{"compound": "ordered Hf0.5Zr0.5S1.25Te0.75", "system": "sheet", "method": "PBEsol", "vacuum work function [eV]": 5.17}
{"compound": "TiRh4Zn2Al", "space_group": "P4/mmm", "system": "(100) surface, ending in TiRh2Zn over Rh2ZnAl", "method": "r2SCAN", "vacuum work function [eV]": 4.65}
{"compound": "Mg2ZnN2 (100) surface", "space_group": "#139", "system": "6.3-Å-thick slab", "method": "r2SCAN", "vacuum work function [eV]": 3.38}
{"compound": "V12CrSi3 (001) surface", "space_group": "#47", "system": "V2Si termination above V and V2Si", "method": "r2SCAN", "vacuum work function [eV]": 4.54}